formula & space group & case & theory & result \\
\hline
B2 ZrRu & Pm-3m & +1.5% biaxial strain in the (001) plane & DFT (PBEsol) & phonon-limited resistivity at 300 K 7.0 μΩ cm \\
TiOI$_{2}$ & Imm2, no. 44 & - & r2SCAN meta-GGA & density-of-states mass of the electrons 2.26 mₑ; electron mass in the lightest direction 0.44 mₑ; electron mass in the heaviest direction 11.18 mₑ; electrons' distance to the next band at their edge 1.09 eV; density-of-states mass of the holes 1.96 mₑ; hole mass in the lightest direction 0.32 mₑ \\
K2Eu2OS2 & I4/mmm & - & DFT (PBE) & volume 26.5 Å³/atom \\
zirconium titanium tungsten nitride (ZrTiWN$_{3}$) & P3m1, no. 156 & - & r2SCAN meta-GGA & volume 10.5 Å³/atom \\